First-principles data

Within DFT-PBEsol, AuCs₄O₂RbSe [No. 123] is found to have a formation energy from the elements of -1.06 eV atom⁻¹. C₁₄H₁₆N₈O₄Pt [No. 2] was studied in r2SCAN+rVV10, where its modulus of rigidity equals 5.3 GPa, its elastic modulus equals 14.1 GPa, its Poisson ratio (ν) equals 0.32, its D_calc equals 2.16 g cm⁻³, its bulk modulus B equals 12.8 GPa and its Ranganathan–Ostoja-Starzewski anisotropy index equals 1.4.